DFT results

crystal & theory & remark & low-frequency dielectric constant \\
\hline
amorphous Sn51Al30Si19 oxide & r²SCAN & a learned potential made the glass & 13.124 \\
amorphous Sn73Ga27 oxide & r²SCAN & a learned potential made the glass & 13.684 \\